{"compound": "Ag2HgGeTeSe3", "space_group": "Cm", "method": "r2SCAN+rVV10, harmonic, at constant volume", "harmonic heat capacity at 298 K by r2SCAN [J/(mol K)]": 192.8}
{"compound": "RbZn4P3", "space_group": "P4/mmm", "method": "r2SCAN, harmonic, at constant volume", "harmonic heat capacity at 298 K by r2SCAN [J/(mol K)]": 186.4}